First-principles data

At the r2SCAN+rVV10 level, Cs4PdP2Se8 [P21/c] shows a conduction-band effective mass of 4.50 m₀. According to r2SCAN+rVV10, rhombohedral MnP2S6 [R3, #146] has a hole effective mass in the ab plane of 1.2 m₀ and an effective mass of holes in the c direction of 8.5 m₀. At the r2SCAN meta-GGA level, AmS2 [P21/c] shows an average QTAIM charge of Am of 1.72 e and an average QTAIM charge of S of -0.86 e. According to r2SCAN meta-GGA, orthorhombic BiAu3Ca [Cmcm, #63] has a density of electronic states at εF of 0.43 per eV per atom. According to r2SCAN+rVV10, tetragonal MnKSb [P4/nmm, #129] has an average QTAIM atomic volume of K of 23.3 Å^3, an average QTAIM atomic volume of Mn of 16.8 Å^3 and an average QTAIM atomic volume of Sb of 46.7 Å^3. According to r2SCAN meta-GGA, tetragonal PdCo2Nb2 [P4/mbm, #127] has a per-atom electron population of the occupied Nb(4d) states of 4.3, a mean energy of the filled niobium 4d states measured from the Fermi level of -2.84 eV, a per-atom electron population of the occupied Co(3d) states of 7.8, a mean energy of the filled cobalt 3d states measured from the Fermi level of -2.30 eV, a per-atom electron population of the occupied Pd(4d) states of 9.2 and a mean energy of the filled palladium 4d states measured from the Fermi level of -3.51 eV. According to r2SCAN+SOC, paramontroseite VO2 [Pnma] (+5.4% shear strain between [001] and [100]) has a magnetization M of 0.3 Bohr magnetons per atom. At the r2SCAN meta-GGA level, tetragonal IrFe3La2Ge4 [P-4m2, #115] shows a first-neighbor distance r(Fe–Ge) of 2.45 Å, a first-neighbor distance r(Ir–Ge) of 2.47 Å and a first-neighbor distance r(La–Ge) of 3.24 Å. According to r2SCAN with spin–orbit coupling, orthorhombic MnMoB3 [Cmcm, #63] has a Mo orbital moment for magnetization along the c axis of -0.003 Bohr magnetons and a μ_orb of Mo (spins ∥ a) of -0.002 Bohr magnetons. According to r2SCAN meta-GGA, NaAlS2 [I-4m2] has a density of 2.346 g/cm^3, an average nearest-neighbor distance of 2.469 Å, a lattice parameter a of 3.568 Å, a unit-cell parameter c of 12.69 Å and a mean distance between the sodium site and the 16 closest atoms of 3.345 Å. According to r2SCAN+rVV10, the 119Sn Mössbauer resonance in orthorhombic SnMnRb2Se4 [Fddd, #70] has a δIS (Sn, rel. to CaSnO3 or SnO2) of 1.47 mm/s, a Mössbauer quadrupole splitting of tin of -0.15 mm/s, a principal component of the electric field gradient at the tin site of 1.73 ×10²¹ V/m² and an EFG asymmetry parameter η at the Sn site of 0.48. At the r2SCAN meta-GGA level, monoclinic TaY2La3N6 [C2/m, #12] shows a formation energy from the elements of -1.6 eV/atom. According to r2SCAN meta-GGA, monoclinic InAu4Ba [C2/m, #12] has an average QTAIM atomic volume of Ba of 25.5 Å^3, an average QTAIM atomic volume of Au of 24.5 Å^3 and an average QTAIM atomic volume of In of 20.1 Å^3. According to r2SCAN+D3(BJ)-ATM, tetragonal magnesium thioaluminate [P-42m, #111] has a mean electronic dielectric constant ε∞ of 4.225, a directionally averaged long-wavelength refractive index of 2.056 and an optical birefringence (extraordinary minus ordinary) of -0.068. According to r2SCAN+rVV10 with HSE06 band edges, N_Se in monoclinic Sb4P6Se18 [P21/c, #14] (site 4e at 0.13 0.15 0.06, in the growth that favours it most) (remark: further charges may be stable) has a ΔHf (EF = E_VBM + Eg/2) of 1.81 eV. According to DFT (PBEsol), KAgMnCl6 [P312] has an isotropic shear modulus μ (Hill approximation) of 4.71 GPa, a Young's modulus (Voigt–Reuss–Hill average) of 12.85 GPa, a C11 of 33.22 GPa, a C12 of 22.93 GPa, a C13 of 10.27 GPa and a C33 of 13.40 GPa.